First-principles data

formula	symmetry	case	theory	cell volume per atom [Å³ per atom]
Zr5Ni2Sb	I4/mcm	-	DFT-r2SCAN	20.0
Ag4Si	P-421c	-	DFT-r2SCAN	17.6
RbCuRhCl6	C2	-	r2SCAN+rVV10	26.7
Li2PbNiO4	Imma	-	r2SCAN+U	10.4
Sr2ZrO2Se2	I4/mmm	-	SevenNet-0 (machine-learned potential)	20.9
Ba4RhIr2O10	Cmc21	-	DFT-r2SCAN	14.9
NiSiSe	Pca21	-	DFT-r2SCAN	15.4
ScGe2SbTe5	P3m1	-	optPBE-vdW	30.4
Hf3RhPd2Al3	P-62m	-	DFT-r2SCAN	17.2
URuGa	P-62m	+2.25% uniaxial strain along [0001]	PET-OMat-S (machine-learned potential)	18.2
AsP3Te6	Cm	-	rVV10	28.8
Rh2CuAl3	Cmmm	-	PET-OMat-S (machine-learned potential)	13.5
KCaBr5	Pnma	-	HSEsol	37.9
SrZrTeO6	P312	-	DFT-HSE06	14.9
ordered Sc0.25Al0.75N	P3m1	-	DFT-HSE06	11.3
NbSn2S6	C2/m	-	rev-vdW-DF2	22.2